Computed values

formula, symmetry, system, functional, remark, result
C15 Co2Zr, -, uniaxial strain ε = -0.8% along [001], MS2, -, "near-Fermi-level density of states (DOS, window half-width ≈ 0.2 eV) 1.240 states/eV per atom; strain-induced change in total energy 0.586 meV atom⁻¹; uniaxial stress (+ tensile, − compressive) -1.740 GPa"
V2TaS5Se, "P3m1, no. 156", -, HSE06+D3(BJ), "doubtful: the cells may be in different spin or electronic states, so their differences needn't come from the stated change", "near-Fermi-level density of states (DOS, window half-width ≈ 0.2 eV) 0.129 states/eV per atom"
RhPt3, Pm-3m, +2.4% biaxial strain in the (001) plane, vdW-DF-cx, -, "near-Fermi-level density of states (DOS, window half-width ≈ 0.2 eV) 1.828 states/eV per atom; average vF 3.336 10⁵ m/s; strain-induced change in total energy 14.71 meV atom⁻¹; direction-averaged in-plane stress σip (positive for tension) 6.294 GPa"
Mo4Ta2Nb3, "P-3m1, no. 164", -, MS-PBEl, doubtful, "near-Fermi-level density of states (DOS, window half-width ≈ 0.2 eV) 0.677 states/eV per atom"
Ir2TaZr5, "P-4m2, no. 115", -, DFT-HSE06, -, "near-Fermi-level density of states (DOS, window half-width ≈ 0.2 eV) 0.885 states/eV per atom"
TiW2S2Se4, P3m1, -, rev-vdW-DF2, -, "near-Fermi-level density of states (DOS, window half-width ≈ 0.2 eV) 0.291 states/eV per atom"
VTiZrS6, "P3m1, no. 156", -, r²SCAN+D3(BJ), -, "near-Fermi-level density of states (DOS, window half-width ≈ 0.2 eV) 0.190 states/eV per atom; spin polarization near EF 85.19 %; maximum local spin moment 1.245 Bohr magnetons"
Al2RuCu, Fm-3m, -, WC, -, "near-Fermi-level density of states (DOS, window half-width ≈ 0.2 eV) 0.399 states/eV per atom; average vF 6.896 10⁵ m/s"
CuPt2Y, "I4/mmm, no. 139", -, r²SCAN+SOC, -, "near-Fermi-level density of states (DOS, window half-width ≈ 0.2 eV) 0.308 states/eV per atom; average vF 6.484 10⁵ m/s"
Ta4CS5, C2/m, "(100) surface, 7.3 Å film", DFT-PBEsol, -, "near-Fermi-level density of states (DOS, window half-width ≈ 0.2 eV) 0.280 states/eV per atom"
Ni2AsI, "R3m, no. 160", at a pressure of 0.5 GPa, vdW-DF-cx, -, "near-Fermi-level density of states (DOS, window half-width ≈ 0.2 eV) 1.097 states/eV per atom; average vF 2.592 10⁵ m/s"
In2BiTe, P4/mmm, -, DFT-PBEsol, -, "near-Fermi-level density of states (DOS, window half-width ≈ 0.2 eV) 0.381 states/eV per atom; average vF 9.557 10⁵ m/s; polycrystalline shear modulus in the Voigt-Reuss-Hill approximation 22.63 GPa; Young's modulus (Voigt–Reuss–Hill average) 58.92 GPa; c11 74.09 GPa; c12 57.68 GPa"
ε1-Cu3Ge(0 0 1) slab, -, film thickness 9.0 Å, DFT-PBEsol, -, "near-Fermi-level density of states (DOS, window half-width ≈ 0.2 eV) 0.321 states/eV per atom"
C54 TiSi2, -, (100) in-plane biaxial strain of -1.6%, DFT-HSE06, -, "near-Fermi-level density of states (DOS, window half-width ≈ 0.2 eV) 0.268 states/eV per atom"
ZnPt3V2(1 0 1) slab, "P4/mmm, no. 123", film thickness 10.6 Å, SOGGA, -, "near-Fermi-level density of states (DOS, window half-width ≈ 0.2 eV) 0.818 states/eV per atom; spin polarization near EF 6.76 %; maximum local spin moment 0.988 Bohr magnetons"
PdZr3Hf3Sb2, "P-62m, no. 189", (0001) in-plane biaxial strain of +4.5%, SCAN, -, "near-Fermi-level density of states (DOS, window half-width ≈ 0.2 eV) 0.542 states/eV per atom"
bcc Al, -, -, AM05, -, "near-Fermi-level density of states (DOS, window half-width ≈ 0.2 eV) 0.413 states/eV per atom; average vF 16.02 10⁵ m/s"
Mo2Ta, "Fd-3m, no. 227", -, DFT-PBEsol, -, "near-Fermi-level density of states (DOS, window half-width ≈ 0.2 eV) 1.063 states/eV per atom; polycrystalline shear modulus in the Voigt-Reuss-Hill approximation 56.09 GPa; Young's modulus (Voigt–Reuss–Hill average) 156.6 GPa; c11 305.9 GPa; c12 224.0 GPa; c44 69.24 GPa"
AgY2Cd, "P4/mmm, no. 123", -, mBEEF, -, "near-Fermi-level density of states (DOS, window half-width ≈ 0.2 eV) 0.697 states/eV per atom; average vF 4.048 10⁵ m/s"
CaPtZnAl2, I4mm, -, WC, -, "near-Fermi-level density of states (DOS, window half-width ≈ 0.2 eV) 0.492 states/eV per atom"
Zr2SC, P63/mmc, on the lattice of Nb2SC, DFT (LDA), -, "near-Fermi-level density of states (DOS, window half-width ≈ 0.2 eV) 0.182 states/eV per atom"
Ni2LaGeSb(1 1 0) slab, "P4/nmm, no. 129", film thickness 6.4 Å, DFT-r2SCAN, -, "near-Fermi-level density of states (DOS, window half-width ≈ 0.2 eV) 0.826 states/eV per atom"
TiNi6Si, P4/mmm, -, DFT-PBEsol, -, "near-Fermi-level density of states (DOS, window half-width ≈ 0.2 eV) 0.409 states/eV per atom; polycrystalline shear modulus in the Voigt-Reuss-Hill approximation 109.9 GPa; Young's modulus (Voigt–Reuss–Hill average) 284.0 GPa; c11 327.8 GPa; c12 172.5 GPa; c13 182.8 GPa"
CoPd2Ni6, C2/m, -, WC, -, "near-Fermi-level density of states (DOS, window half-width ≈ 0.2 eV) 1.383 states/eV per atom; spin polarization near EF -77.82 %; maximum local spin moment 1.882 Bohr magnetons"